PBE gives GaAlIn₂O₆ (R3, #146) a cell volume (hexagonal axes) of 330.0 Å³, a number of formula units Z of 3 and a volume per atom of 11.00 Å³.
PBE+D3(BJ) gives SrGe2 (P-3m1) a cell volume (3 atoms) of 75.29 Å³.
PET-OMAD-S (machine-learned potential) gives Zr4C2N (Cmmm) a cell volume (14 atoms) of 199.0 Å³.
PBEsol predicts that AgFeO2 (I-42d) has a cell volume of 211.6 Å³, a number of atoms in the cell of 16 and a volume per atom of 13.23 Å³.
MACE-MPA-0 (machine-learned potential) predicts that Zr₂CaBaO₆ (Cmcm, #63) has a cell volume of 579.8 Å³, a number of formula units Z of 4 and a volume per atom of 14.49 Å³.
MACE-MPA-0 (machine-learned potential) gives NiBa₃O₄ (R3̄c, #167) a cell volume (hexagonal axes, 48 atoms) of 928.5 Å³.
r2SCAN predicts that HgCu₂Sr₂O₂Se₂ (I4/mmm, #139) has a cell volume (18 atoms) of 338.2 Å³.
r2SCAN gives GaTi₂Sb₃ (P4̄m2, #115) a cell volume of 121.7 Å³, a number of formula units Z of 1 and a volume per atom of 20.28 Å³.
PBEsol gives cesium lead trichloride (Pnma, #62) a cell volume (20 atoms) of 649.1 Å³.
PBEsol predicts that Sn4O5 (C2/m) has a cell volume (Z = 2) of 282.6 Å³ and a volume per atom of 15.70 Å³.
vdW-DF gives ZrPdSe4 (P2/m) a cell volume of 159.7 Å³, a number of atoms in the cell of 6 and a volume per atom of 26.61 Å³.
LDA predicts that MoNbS₂Se₂ (P3m1, #156) has a cell volume (12 atoms) of 228.6 Å³.
vdW-DF-C09 gives LaPtAu2 (I4/mmm) a cell volume of 159.2 Å³, a number of atoms in the cell of 8 and a volume per atom of 19.90 Å³.
r2SCAN+U gives Mn₃K₂F₉ (Cmmm, #65) a cell volume (Z = 2) of 408.0 Å³.
SG4 gives zirconium tin carbide MAX phase a cell volume of 140.6 Å³ and a number of formula units Z of 2.
r2SCAN predicts that Rh₄MgY₃ (R3̄m, #166) has a cell volume (hexagonal axes, 24 atoms) of 448.6 Å³.
r2SCAN predicts that Si2N (P42/mnm) has a cell volume (Z = 2) of 133.3 Å³.
HISS predicts that AuCuAg₇ (Cm, #8) has a cell volume of 307.8 Å³ and a number of formula units Z of 2.
r2SCAN+rVV10 predicts that AlNaGeTe₄ (I4̄, #82) has a cell volume (Z = 2) of 470.5 Å³.
vdW-DF3-opt2 predicts that Ge₂S₂SeTe (P3m1, #156) has a cell volume of 132.8 Å³ and a number of formula units Z of 1.
PET-OMat-S (machine-learned potential) gives MgCo2Sn2S2 (C2/m) a cell volume of 248.8 Å³ and a number of formula units Z of 2.
LDA predicts that SnO2 (P3221) has a cell volume of 138.8 Å³ and a number of atoms in the cell of 9.
r2SCAN predicts that Ti₃Sb (Cmcm, #63) has a cell volume of 281.0 Å³ and a number of atoms in the cell of 16.
r2SCAN+rVV10 gives AlLiCs₂As₂ (Ibam, #72) a cell volume (Z = 4) of 682.8 Å³.
PBEsol gives GaKBr₆ (P1, #1) a cell volume (8 atoms) of 292.0 Å³ and a volume per atom of 36.50 Å³.
PBE predicts that Al2PAs (R-3m) has a cell volume (hexagonal axes, 12 atoms) of 212.4 Å³ and a volume per atom of 17.70 Å³.
HISS predicts that cubic BaF2 (Fm-3m) has a cell volume of 237.2 Å³ and a number of atoms in the cell of 12.
MEAM (force field) gives CoFeMn (I4mm, #107) a cell volume (Z = 2) of 69.67 Å³ and a volume per atom of 11.61 Å³.
HSE12 gives CaPdPtGe2 (I-4m2) a cell volume of 188.1 Å³ and a number of atoms in the cell of 10.
vdW-DF2 predicts that Tl2Te (C2/c) (remark: it relaxed far from the starting structure) has a cell volume of 5391 Å³ and a number of atoms in the cell of 132.
r2SCAN predicts that MgSnN2 (Pna21) has a cell volume (16 atoms) of 222.7 Å³ and a volume per atom of 13.92 Å³.
r2SCAN+rVV10 gives AuSr₆As₂N (P2₁/c, #14) a cell volume of 603.0 Å³ and a number of atoms in the cell of 20.